{"formula": "rubidium thallium fluoride (Rb3TlF6)", "sg": "P21/c, monoclinic", "xc": "HSE", "calculated min. direct gap [eV]": 5.92}
{"formula": "Tl2SiS3", "sg": "P-1, triclinic", "experiment": "band gap = 2.6 eV", "xc": "GGA-PBE", "calculated min. direct gap [eV]": 2.37}